Simulation summary

According to PET-OMAD-S (machine-learned potential), Ge₃SeTe₂ (P3m1) has a unit cell volume of 148.2 Å³, a number of atoms in the cell of 6 and a volume per atom of 24.71 Å³. According to PET-MAD-S 1.6 (machine-learned potential), InAlBAs₃ (Cm) has a unit cell volume (Z = 2) of 251.7 Å³ and a volume per atom of 20.97 Å³. At the r²SCAN+U level, BaFe4O7 (Pm) shows a unit cell volume (Z = 1) of 168.5 Å³ and a volume per atom of 14.04 Å³. According to r²SCAN, Co₇Ni₉ (Pm3̄m) has a volume of the conventional unit cell (16 atoms) of 175.2 Å³ and a volume per atom of 10.95 Å³. According to r²SCAN, Cr7Se9Cl3 (Cm) has a volume of the conventional unit cell of 820.8 Å³, a number of formula units Z of 2 and a volume per atom of 21.60 Å³. At the r²SCAN+rVV10 level, Lu₂SnO₄ (C2/c) shows a unit cell volume of 809.8 Å³ and a number of formula units Z of 8. At the MACE-MPA-0 (machine-learned potential) level, BaCa₃Si₈ (R32) shows a cell volume V (hexagonal axes) of 810.2 Å³ and a number of atoms in the cell of 36. According to r²SCAN, Ba₃OsO₇ (P4/mbm) has a unit cell volume (22 atoms) of 349.1 Å³. According to r²SCAN+rVV10, Ba2ZnAs2 (P21/c) has a unit cell volume (20 atoms) of 638.2 Å³. At the BEEF-vdW level, niobium indium carbide (Nb₂InC) (R3m) shows a volume of the unit cell (hexagonal axes, Z = 3) of 191.9 Å³ and a volume per atom of 15.99 Å³. According to EAM (force field), Fe₆Pd₅Ni (Immm) has a unit cell volume of 314.2 Å³, a number of formula units Z of 2 and a volume per atom of 13.09 Å³. According to LDA, IrCo₃ (Pm3̄m) (remark: doubtful) has a unit cell volume of 43.47 Å³ and a number of formula units Z of 1.